First-principles data

We ran r2SCAN with HSE06 band edges on interstitial H in Li7TaO6 (R3) (in the growth that favours it most) and found that its formation energy E_f of the defect with charge +1 for a Fermi level at the top of the valence band is -2.59 eV, its formation energy E_f of the defect with charge 0 for a Fermi level at the top of the valence band is 2.63 eV and its formation energy E_f of the defect with charge -1 for a Fermi level at the top of the valence band is 6.03 eV. When holes in NbO(PO4) (Pna21) is calculated with HSE06+SOC, the maximum power factor per unit relaxation time (PF/τ) at 300 K is 13 ×10¹⁰ W/(m K² s), the maximum power factor per unit relaxation time (PF/τ) at 600 K is 19 ×10¹⁰ W/(m K² s) and the maximum power factor per unit relaxation time (PF/τ) at 900 K is 23 ×10¹⁰ W/(m K² s). We ran r2SCAN+rVV10 on wurtzite-stannite Ag2HgSnS4 and found that its net magnetic moment μ is 0.00 μ_B/atom. We ran r2SCAN+U on triclinic Cu9O2(SeO3)4Cl6 (P1) and found that its ΔHf is -0.85 eV per atom. When monoclinic Li6Mn5O10 (Cm) is calculated with r2SCAN+U, the density of states effective mass for electrons is 5.7 m0, the effective density of states in the conduction band at 300 K is 3.4e+20 cm⁻³, the energy separation to the next conduction band of the same spin is 0.02 eV, the effective mass (holes) is 17 m0, the effective hole mass for density of states calculations is 13 m0 and the 300 K effective density of valence-band states NV is 1.1e+21 cm⁻³. When a slab cut parallel to the (110) plane of BaCaZn (approximately 11 Å thick) is calculated with PBEsol, the near-Fermi-level density of states (DOS, window half-width ≈ 0.2 eV) is 1.103 states/eV per atom. When gamma-Cu5Zn8 is calculated with r²SCAN, the unscreened Drude plasma energy is 6.07 eV, the lowest plasmon energy is 13.66 eV, the Q_LSP (−ε′/ε″) at 633 nm is 0.68, the fraction of incident sunlight absorbed by an opaque specimen is 30 %, the daylight transmittance of a 10 nm film is 17 % and the mean imaginary part of the interband dielectric function from 800 to 2500 nm is 39. When the neutral S vacancy (V_S) in hexagonal La3CrWO6S3 (P6_3/m) (at the S-rich extreme) is calculated with r²SCAN, the formation energy before geometry optimization is 2.85 eV and the Δμ_tot is 0.0 μ_B. We ran r²SCAN on tetragonal MnCoGe4 (I4/m) and found that its zz component of the Co electric-field-gradient tensor in its principal axis system is -1.09 ×10²¹ V/m², its ηQ(Co) is 0.00, its magnitude of CQ(Co) is 11.1 MHz, its max. NQR freq. (Co) is 2.37 MHz, its zz component of the Ge electric-field-gradient tensor in its principal axis system is -5.64 ×10²¹ V/m² and its ηQ(Ge) is 0.82. We ran r2SCAN shifted to the HSE06 gap on orthorhombic Li2CdRuF8 (Cmmm) and found that its refractive index extrapolated to infinite wavelength is 1.58, its electronic dielectric constant is 2.51, its RI at 589 nm is 1.60, its long-wavelength refractive-index anisotropy is 0.093, its birefringence Δn at 589 nm is 0.102 and its Abbe coefficient is 44. We ran r2SCAN+SOC on free holes in monoclinic C12H18BaN8O10 (C2) and found that its maximum power factor per unit relaxation time (PF/τ) at 300 K is 14 ×10¹⁰ W/(m K² s), its maximum power factor per unit relaxation time (PF/τ) at 600 K is 17 ×10¹⁰ W/(m K² s) and its maximum power factor per unit relaxation time (PF/τ) at 900 K is 19 ×10¹⁰ W/(m K² s). We ran r²SCAN on monoclinic Rb5Np2O8(O2)2 (C2/m) and found that its ΔHf is -2.01 eV per atom.